formula, symmetry, theory, remark, net moment [μB/atom]
Ni8HfNb15O48, P1, r2SCAN+U, the magnetic order is undecided, 0.21
SrMg3Zn2, P6/mmm, DFT-r2SCAN, -, 0.00
Na3Ba2NpO6, C2/m, DFT-r2SCAN, -, 0.17
MgSb2Se4, Cmc2_1, r2SCAN+rVV10, -, 0.00